| compound | space group | functional | result |
|---|---|---|---|
| KPbBrF2 | Cmcm | r2SCAN | effective electron mass in the a direction 0.83 m_0; conduction-band effective mass along b 1.1 m_0; electron effective mass along [001] 1.3 m_0 |
| Na4Sc3AsS8 | R-3m | r2SCAN | me* (∥ ab) 0.96 m_0; electron effective mass along [001] 1.4 m_0 |
| rhombohedral Nd₂(C₃H₂O₆)₃·6H₂O | R32, #155 | r2SCAN+rVV10 | me* (∥ ab) 48 m_0 |
| triclinic C₁₂H₁₂N₂O₅S | P1̄, #2 | r2SCAN+rVV10 | electron effective mass at 15° from [011] 2.6 m_0; electron effective mass at 15° from [011̄] 12 m_0; me* at 2° from the (100) plane normal 34 m_0 |